{"formula": "Sc8Ru2Zn", "sg": "Imm2", "xc": "r²SCAN", "real dielectric function ε1(633 nm)": 3.0, "imaginary part of the dielectric function at 633 nm": 21}
{"formula": "Y2Pt3Si2", "sg": "Pbam", "xc": "r²SCAN", "real dielectric function ε1(633 nm)": 14, "imaginary part of the dielectric function at 633 nm": 23}
{"formula": "Y2Rh3PtGa4", "sg": "P-4m2", "xc": "r²SCAN", "real dielectric function ε1(633 nm)": -3.6, "imaginary part of the dielectric function at 633 nm": 13}
{"formula": "Y3Rh7Pt2", "sg": "R-3m", "xc": "r²SCAN", "real dielectric function ε1(633 nm)": -9.9, "imaginary part of the dielectric function at 633 nm": 27}
{"formula": "DyRh2Si2", "sg": "I4/mmm", "xc": "r²SCAN", "real dielectric function ε1(633 nm)": -2.5, "imaginary part of the dielectric function at 633 nm": 17}
{"formula": "Ca3PtIn3Si2", "sg": "P-62m", "xc": "r²SCAN", "real dielectric function ε1(633 nm)": 6.9, "imaginary part of the dielectric function at 633 nm": 23}
{"formula": "Ca2NiAl4Ge2", "sg": "I4/mmm", "xc": "r²SCAN", "real dielectric function ε1(633 nm)": 19, "imaginary part of the dielectric function at 633 nm": 20}
{"formula": "Ta2Nb2Mo3", "sg": "R-3m", "xc": "r²SCAN", "real dielectric function ε1(633 nm)": -4.4, "imaginary part of the dielectric function at 633 nm": 27}
{"formula": "Ag2Ga8Al", "sg": "C2/m", "xc": "r²SCAN", "real dielectric function ε1(633 nm)": -18, "imaginary part of the dielectric function at 633 nm": 35}
{"formula": "Li5Pd6Ge", "sg": "Cmmm", "xc": "r²SCAN", "real dielectric function ε1(633 nm)": -9.6, "imaginary part of the dielectric function at 633 nm": 15}
{"formula": "Mg4NiPt2", "sg": "R-3m", "xc": "r²SCAN", "real dielectric function ε1(633 nm)": -8.2, "imaginary part of the dielectric function at 633 nm": 12}
{"formula": "YPdPtIn", "sg": "P-6m2", "xc": "r²SCAN", "real dielectric function ε1(633 nm)": -4.0, "imaginary part of the dielectric function at 633 nm": 9.2}
{"formula": "Sr2Pd4InSn", "sg": "P-3m1", "xc": "r²SCAN", "real dielectric function ε1(633 nm)": -3.2, "imaginary part of the dielectric function at 633 nm": 6.2}
{"formula": "ZrCu6Al6", "sg": "Immm", "xc": "r²SCAN", "real dielectric function ε1(633 nm)": -1.1, "imaginary part of the dielectric function at 633 nm": 20}
{"formula": "SnSb", "sg": "I4mm", "xc": "r2SCAN+rVV10", "real dielectric function ε1(633 nm)": -10, "imaginary part of the dielectric function at 633 nm": 27}
{"formula": "LaY2Mg3Rh2Pt", "sg": "Amm2", "xc": "r²SCAN", "real dielectric function ε1(633 nm)": -3.0, "imaginary part of the dielectric function at 633 nm": 19}